Holes in CaMoN3 (C2/m) was studied in r2SCAN + SOC (remark: The undoped crystal's own electrons and holes change the coefficient by 10 μV/K or more up to 10¹⁹ per cm³ at 900 K, and the second set's often at heavier doping and lower temperature too. Those values hang on the gap, and on giving electrons and holes the same relaxation time. r2SCAN usually makes a gap too narrow. HSE06 gives these bands a gap of 1.73 eV), where its thermopower at 300 K for a doping level of 1e+18 cm⁻³ equals 779 μV/K, its thermopower at 300 K for a doping level of 1e+19 cm⁻³ equals 581 μV/K, its thermopower at 300 K for a doping level of 1e+20 cm⁻³ equals 382 μV/K and its thermopower at 300 K for a doping level of 1e+21 cm⁻³ equals 183 μV/K.
Within DFT (r2SCAN), Ni$_{2}$RhSi$_{2}$ (C2/m, no. 12) is found to have a CIELAB lightness of 75, a CIELAB a* (+ red, − green) of -1, a b* (CIELAB color) of 3 and a C* value in CIELAB color space of 3.